Calculated properties

Compound, Space group, Method, Result
LaAu2Ag2, No. 139, DFT (r2SCAN), unit cell volume 221.3 Å³; number of atoms in the cell 10; volume per atom 22.13 Å³
InGaAlN3, P63mc, PET-OMat-S (machine-learned potential), unit cell volume (12 atoms) 153.0 Å³
ZnSn, No. 187, PBEsol+D3(BJ), unit cell volume 40.74 Å³; number of formula units Z 1
Cu2BeSiTe4, I-42m, r2SCAN+rVV10, unit cell volume 396.2 Å³; number of formula units Z 2
Bi8MnSb3S16Br4, No. 2, r2SCAN+rVV10, unit cell volume 774.4 Å³; number of atoms in the cell 32; volume per atom 24.20 Å³
TiMo2, Fd-3m, DFT (LDA), unit cell volume 387.1 Å³; number of formula units Z 8; volume per atom 16.13 Å³
K4Au4Se2TeS, Imm2, DFT-PBEsol, unit cell volume (24 atoms) 715.6 Å³
BaMg3Al, No. 11, DFT (r2SCAN), unit cell volume 287.8 Å³; number of formula units Z 2; volume per atom 28.78 Å³
Ru5RhAl6, No. 65, vdW-DF3-opt1, unit cell volume (24 atoms) 318.0 Å³; volume per atom 13.25 Å³
BaTiO3, Amm2, DFT-PBEsol, unit cell volume (10 atoms) 128.5 Å³; volume per atom 12.85 Å³
SrBrI, C2/m, r2SCAN+rVV10, unit cell volume (12 atoms) 495.1 Å³; volume per atom 41.26 Å³
InGa3Te4, No. 156, PBE+D3(BJ), unit cell volume (8 atoms) 249.0 Å³
LuScSiGeO7, P1, DFT-PBE, unit cell volume 140.0 Å³; number of atoms in the cell 11; volume per atom 12.73 Å³
ZrNbCl6, No. 225, SevenNet-0 (machine-learned potential), unit cell volume 991.6 Å³; number of formula units Z 4
Y2MgSe4, Fd-3m, DFT (r2SCAN), unit cell volume (Z = 8) 1575 Å³
Li4PbSiP4, Amm2, DFT-PBEsol, unit cell volume (20 atoms) 368.5 Å³